Simulation summary

## ordered HfGa1.5Al0.5 in Cmmm, No. 65
r2SCAN meta-GGA results
plasma frequency: 4.42 eV
rms Fermi velocity: 6.72 ×10⁵ m/s
resistivity times mean free path: 17.8 ×10⁻¹⁶ Ω m²
lowest plasma frequency: 3.63 eV
highest plasma frequency: 4.84 eV
resistivity times mean free path along best axis: 14.1 ×10⁻¹⁶ Ω m²

## sylvanite (AuAgTe4), electrons as charge carriers
HSE06 + spin-orbit coupling results
highest power factor over relaxation time (with a coefficient of at least 100 microvolt per K, 300 K): 4.3 ×10¹⁰ W/(m K² s)
highest power factor over relaxation time (with a coefficient of at least 100 microvolt per K, 600 K): 34 ×10¹⁰ W/(m K² s)

## W3Te2S4 in P3m1, No. 156
r2SCAN+rVV10 results
energy above hull: 99 meV/atom
cohesive energy: 5.27 eV/atom
density: 8.23 g/cm³
formation energy with spin-orbit coupling: -0.524 eV/atom

## NaGaCl4 in P212121, electrons
r2SCAN + spin-orbit coupling results
Seebeck coefficient at 900 K (doping 1e+18 per cm³): -570 μV/K
Seebeck coefficient at 900 K (doping 1e+19 per cm³): -372 μV/K
Seebeck coefficient at 900 K (doping 1e+20 per cm³): -186 μV/K

## C16H12ClFO2S in P-1
r2SCAN+rVV10 results
electron effective mass: 8.60 m_e

## PuAl2Ba3O8 in P-3m1, No. 164
r2SCAN+U results
electrons per atom (filled shells, Ba 5p): 5.9
band centre from the valence band top (filled shells, Ba 5p): -11.30 eV
electrons per atom (filled shells, Al 3p): 0.8
band centre from the valence band top (filled shells, Al 3p): -3.15 eV
electrons per atom (filled shells, Pu 6d): 1.6
band centre from the valence band top (filled shells, Pu 6d): -3.57 eV

## BaNi4O8 in R-3m
DFT-LDA results
magnetic moment: 0.15 μB/atom

## CoCr3As4 in P2/m, No. 10
r2SCAN meta-GGA results
electrons per atom (filled shells, As 4p): 3.7
band centre from the Fermi level (filled shells, As 4p): -3.56 eV

## defect chalcopyrite CdGa2S4 in I-4, holes
r2SCAN + spin-orbit coupling results
Seebeck coefficient at 900 K (doping 1e+18 per cm³): 816 μV/K
Seebeck coefficient at 900 K (doping 1e+19 per cm³): 618 μV/K
Seebeck coefficient at 900 K (doping 1e+20 per cm³): 420 μV/K
Seebeck coefficient at 900 K (doping 1e+21 per cm³): 225 μV/K

## scheelite-type CaMoO4 in I41/a, interstitial H
DD-RSH-CAM results
transition level above valence band (+1/0): 4.50 eV
transition level below conduction band (+1/0): 2.32 eV
transition level above valence band (0/-1): 6.42 eV
transition level below conduction band (0/-1): 0.39 eV

## ReSrTeO6 in P312, No. 149
DFT (PBEsol) results
density of states within about 0.2 eV of the Fermi level: 0.429 states/eV per atom
spin polarisation near the Fermi level: 95.32 %
largest spin moment on one atom: 0.570 μB

## MoMgKF6 in Imma, No. 74
r2SCAN+U results
other spins edge below the valence band top: 2.85 eV
other spins edge above the conduction band bottom: 0.07 eV